Simulation summary

According to r²SCAN, orthorhombic Sc5Pt4Ge6 (Immm) has a D(E_F) with spin-orbit interaction of 0.26 per eV per atom.

According to r²SCAN, tetragonal YTa2Ge2 (I4/mmm) has a D(E_F) with spin-orbit interaction of 0.31 per eV per atom.

At the r²SCAN level, orthorhombic ordered NbW0.75Mo0.25 (Pmmm) shows a D(E_F) with spin-orbit interaction of 0.57 per eV per atom.

At the r2SCAN+rVV10 level, monoclinic Ba12Pd5Au (C2/m) shows a D(E_F) with spin-orbit interaction of 0.60 per eV per atom.

At the r²SCAN level, hexagonal Ta2V3Rh (P63/mmc) shows a D(E_F) with spin-orbit interaction of 0.87 per eV per atom and an atomization energy per atom with SOC of 6.01 eV/atom.

According to r2SCAN+U, orthorhombic TlMn2OsO8 (Cmmm) has a D(E_F) with spin-orbit interaction of 0.26 per eV per atom.

According to r2SCAN+U, trigonal Ba3Fe2PtO9 (P-3m1) has a D(E_F) with spin-orbit interaction of 0.23 per eV per atom.

According to r²SCAN, Zr5AgSb3 (P63/mcm) has a D(E_F) with spin-orbit interaction of 0.49 per eV per atom.

At the r²SCAN level, orthorhombic Ca2Au8Zn3Ga (C222) shows a D(E_F) with spin-orbit interaction of 0.34 per eV per atom.

At the r²SCAN level, triclinic Ta3WMo8 (P1) shows a D(E_F) with spin-orbit interaction of 0.42 per eV per atom.

According to r²SCAN, monoclinic Fe2Pd6Pt (P21/c) has a D(E_F) with spin-orbit interaction of 0.57 per eV per atom.

According to r²SCAN, Ag3ZnSn (P21/m) has a D(E_F) with spin-orbit interaction of 0.30 per eV per atom.

At the r²SCAN level, monoclinic W4Cr2Al3C3 (C2/c) shows a D(E_F) with spin-orbit interaction of 0.41 per eV per atom and an atomization energy per atom with SOC of 5.96 eV/atom.

According to r²SCAN, monoclinic Pd5Sb (C2/m) has a D(E_F) with spin-orbit interaction of 0.50 per eV per atom.

According to r²SCAN, PdAg2Sn4 (C2/m) has a D(E_F) with spin-orbit interaction of 0.36 per eV per atom.

According to r²SCAN, La2Pt3GaSi4 (P-4m2) has a D(E_F) with spin-orbit interaction of 0.30 per eV per atom.